{"compound": "YInTe2", "space_group": "P2/m", "method": "r2SCAN+rVV10", "effective mass of electrons [m0]": 0.60}
{"compound": "C19H13N", "space_group": "P-1, no. 2", "method": "r2SCAN+rVV10", "effective mass of electrons [m0]": 3.20}
{"compound": "Cs3Rb3NiF8", "space_group": "R-3m", "method": "r2SCAN+U", "effective mass of electrons [m0]": 0.65}
{"compound": "Cu2MgSnSe4", "space_group": "I-4", "method": "r2SCAN meta-GGA", "effective mass of electrons [m0]": 0.09}